GGA-PBEsol run on TaKSe2 in P-6m2, No. 187 (remark: doubtful) finished: static k value = 13.6
GGA-PBEsol run on K2Mg2SbBi in P4mm, No. 99 (remark: doubtful) finished: static k value = 13.8
PBEsol+U run on Sr7CaRh2O12 in R32 finished: static k value = 16.7
r²SCAN+U and HSE06 run on Na2FeSO4F3 in P2_1/m, No. 11 finished: static k value = 8.2
r²SCAN+rVV10 and HSE06 run on CoC4N2H4Cl2 in Cmmm (remark: has imaginary modes) finished: static k value = 4.3
r2SCAN meta-GGA run on Li2TeO4 in P4122 finished: static k value = 8.6
r2SCAN meta-GGA run on pyrochlore Ti2Lu2O7 finished: static k value = 284.8